{"compound": "TiSnO4", "space_group": "Cmmm", "method": "strained cells' levels (r2SCAN, without spin-orbit coupling)", "DP constant for holes [eV]": 1.2}